{"compound": "ScAgPo2", "space_group": "P-3m1", "method": "r²SCAN+rVV10 shifted to the HSE06 gap", "ordinary index no at 589 nm (E ⊥ c)": 3.82, "index of refraction along c at a wavelength of 589 nm": 4.33}
{"compound": "NaSbBr2Cl4", "space_group": "P42/m", "method": "r²SCAN+rVV10 shifted to the HSE06 gap", "ordinary index no at 589 nm (E ⊥ c)": 1.98, "index of refraction along c at a wavelength of 589 nm": 1.97}
{"compound": "HfZrO4", "space_group": "P-1", "method": "r²SCAN shifted to the HSE06 gap", "principal index of refraction at λ = 589 nm with vibration direction 9° from c": 2.08, "RI at 589 nm (vibration direction 7° from b)": 2.15, "refractive index for 589 nm light polarised at an angle of 20° to the a-axis": 2.16}
{"compound": "C4H16Br3CeO4", "space_group": "P-1", "method": "r²SCAN+rVV10 shifted to the HSE06 gap", "RI at 589 nm (vibration direction 23° from b)": 1.53, "refractive index for 589 nm light polarised at an angle of 34° to the a-axis": 1.56, "principal index of refraction at λ = 589 nm with vibration direction 41° from c": 1.58}
{"compound": "Sn2SiSe4", "space_group": "P21/c", "method": "r²SCAN+rVV10 shifted to the HSE06 gap", "refractive index along the b axis at 589 nm": 3.30, "principal refractive index at 589 nm (axis nearly normal to the ab plane)": 3.50, "refractive index for 589 nm light polarised at an angle of 3° to the a-axis": 3.66}
{"compound": "C6H5BrN2", "space_group": "P21/c", "method": "r²SCAN+rVV10 shifted to the HSE06 gap", "refractive index for 589 nm light polarised at an angle of 28° to the a-axis": 1.69, "refractive index along the b axis at 589 nm": 1.98, "principal index of refraction at λ = 589 nm with vibration direction 57° from c": 2.11}
{"compound": "PbZrV2O8", "space_group": "P-3m1", "method": "r²SCAN shifted to the HSE06 gap", "ordinary index no at 589 nm (E ⊥ c)": 2.07, "index of refraction along c at a wavelength of 589 nm": 2.16}
{"compound": "MoO(P2O7)", "space_group": "C2/m", "method": "r²SCAN+rVV10 shifted to the HSE06 gap", "principal refractive index at 589 nm (axis nearly normal to the ab plane)": 1.99, "refractive index for 589 nm light polarised at an angle of 7° to the a-axis": 2.06, "refractive index along the b axis at 589 nm": 2.16}
{"compound": "TlPuO(AsO4)", "space_group": "C2/c", "method": "r²SCAN shifted to the HSE06 gap", "index of refraction for 589 nm light polarized perpendicular to the bc-plane": 1.92, "refractive index along the b axis at 589 nm": 1.98, "index of refraction along c at a wavelength of 589 nm": 2.26}
{"compound": "GdSiTe3", "space_group": "R-3", "method": "r²SCAN+rVV10 shifted to the HSE06 gap", "ordinary index no at 589 nm (E ⊥ c)": 3.64, "index of refraction along c at a wavelength of 589 nm": 3.09}
{"compound": "ordered Na1.5Li0.5CeS3", "space_group": "C2/m", "method": "r²SCAN shifted to the HSE06 gap", "refractive index n for 589 nm light polarised normal to (001)": 2.43, "refractive index along the b axis at 589 nm": 2.73, "RI at 589 nm (along a)": 2.75}
{"compound": "KBiGeTe3", "space_group": "P3m1", "method": "r²SCAN+rVV10 shifted to the HSE06 gap", "ordinary index no at 589 nm (E ⊥ c)": 6.79, "index of refraction along c at a wavelength of 589 nm": 4.90}
{"compound": "Ca2BiO2(AsO4)", "space_group": "Cmc21", "method": "r²SCAN shifted to the HSE06 gap", "RI at 589 nm (along a)": 1.93, "refractive index along the b axis at 589 nm": 1.89, "index of refraction along c at a wavelength of 589 nm": 1.98}
{"compound": "Mg6FeVO8", "space_group": "Cmmm", "method": "r²SCAN+U shifted to the HSE06 gap", "RI at 589 nm (along a)": 1.87, "refractive index along the b axis at 589 nm": 1.86, "index of refraction along c at a wavelength of 589 nm": 1.85}
{"compound": "CoMn2O6", "space_group": "C2/m", "method": "r²SCAN+U+rVV10 shifted to the HSE06 gap", "refractive index for 589 nm light polarised at an angle of 29° to the a-axis": 2.36, "principal index of refraction at λ = 589 nm with vibration direction 42° from c": 3.01, "refractive index along the b axis at 589 nm": 3.03}
{"compound": "PaNS", "space_group": "P4/nmm", "method": "r²SCAN shifted to the HSE06 gap", "ordinary index no at 589 nm (E ⊥ c)": 4.17, "index of refraction along c at a wavelength of 589 nm": 4.03}
{"compound": "K4NpPu3O12", "space_group": "C2/m", "method": "r²SCAN shifted to the HSE06 gap", "refractive index for 589 nm light polarised at an angle of 4° to the a-axis": 2.68, "principal refractive index at 589 nm (axis nearly normal to the ab plane)": 3.11, "refractive index along the b axis at 589 nm": 3.13}
{"compound": "Li2SeCl6", "space_group": "R-3", "method": "r²SCAN+rVV10 shifted to the HSE06 gap", "ordinary index no at 589 nm (E ⊥ c)": 2.36, "index of refraction along c at a wavelength of 589 nm": 2.30}
{"compound": "Mg2AlTaN4", "space_group": "Pmn21", "method": "r²SCAN shifted to the HSE06 gap", "RI at 589 nm (along a)": 2.23, "refractive index along the b axis at 589 nm": 2.19, "index of refraction along c at a wavelength of 589 nm": 2.27}
{"compound": "Rb2Yb2BiP", "space_group": "P4mm", "method": "r²SCAN+rVV10 shifted to the HSE06 gap", "ordinary index no at 589 nm (E ⊥ c)": 2.51, "index of refraction along c at a wavelength of 589 nm": 2.66}
{"compound": "NaPb2PuCl8", "space_group": "P2/m", "method": "r²SCAN+rVV10 shifted to the HSE06 gap", "principal index of refraction at λ = 589 nm with vibration direction 24° from c": 1.79, "refractive index for 589 nm light polarised at an angle of 24° to the a-axis": 1.80, "refractive index along the b axis at 589 nm": 1.83}
{"compound": "Rb2PbBr4", "space_group": "Pbam", "method": "r²SCAN shifted to the HSE06 gap with spin–orbit coupling", "RI at 589 nm (along a)": 1.91, "refractive index along the b axis at 589 nm": 1.96, "index of refraction along c at a wavelength of 589 nm": 1.97}
{"compound": "Tl3Pu2TiTe6", "space_group": "C2/m", "method": "r²SCAN+rVV10 shifted to the HSE06 gap", "refractive index for 589 nm light polarised at an angle of 13° to the a-axis": 3.01, "refractive index along the b axis at 589 nm": 3.33, "principal index of refraction at λ = 589 nm with vibration direction 31° from c": 3.60}
{"compound": "Nd3AgSiSe7", "space_group": "P63", "method": "r²SCAN+rVV10 shifted to the HSE06 gap", "ordinary index no at 589 nm (E ⊥ c)": 3.06, "index of refraction along c at a wavelength of 589 nm": 2.96}
{"compound": "Li3CuO2F2", "space_group": "Cmmm", "method": "r²SCAN shifted to the HSE06 gap", "RI at 589 nm (along a)": 1.98, "refractive index along the b axis at 589 nm": 1.56, "index of refraction along c at a wavelength of 589 nm": 2.23}
{"compound": "BiCuW2O8", "space_group": "P-1", "method": "r²SCAN shifted to the HSE06 gap with spin–orbit coupling", "principal index of refraction at λ = 589 nm with vibration direction 15° from c": 2.39, "refractive index for 589 nm light polarised at an angle of 11° to the a-axis": 2.79, "index of refraction at 589 nm for light polarized almost perpendicular to the ac-plane": 3.03}
{"compound": "Ba3Ho2Cu2PtO10", "space_group": "C2/m", "method": "r²SCAN shifted to the HSE06 gap", "principal index of refraction at λ = 589 nm with vibration direction 45° from c": 2.06, "refractive index along the b axis at 589 nm": 2.07, "refractive index for 589 nm light polarised at an angle of 29° to the a-axis": 2.20}
{"compound": "Ba6W2ON6", "space_group": "R-3", "method": "r²SCAN shifted to the HSE06 gap", "ordinary index no at 589 nm (E ⊥ c)": 2.48, "index of refraction along c at a wavelength of 589 nm": 2.08}
{"compound": "RbNpSn2Br8", "space_group": "P2/m", "method": "r²SCAN+rVV10 shifted to the HSE06 gap", "principal index of refraction at λ = 589 nm with vibration direction 34° from c": 2.05, "refractive index along the b axis at 589 nm": 2.08, "refractive index for 589 nm light polarised at an angle of 35° to the a-axis": 2.15}
{"compound": "RbSm(CO3)2", "space_group": "C2/c", "method": "r²SCAN shifted to the HSE06 gap", "principal index of refraction at λ = 589 nm with vibration direction 21° from c": 1.58, "refractive index along the b axis at 589 nm": 1.69, "refractive index for 589 nm light polarised at an angle of 43° to the a-axis": 1.70}
{"compound": "FrLa2F7", "space_group": "Cmmm", "method": "r²SCAN shifted to the HSE06 gap", "RI at 589 nm (along a)": 1.51, "refractive index along the b axis at 589 nm": 1.51, "index of refraction along c at a wavelength of 589 nm": 1.50}
{"compound": "MgNi4O8", "space_group": "R-3m", "method": "r²SCAN+U shifted to the HSE06 gap", "ordinary index no at 589 nm (E ⊥ c)": 2.99, "index of refraction along c at a wavelength of 589 nm": 2.53}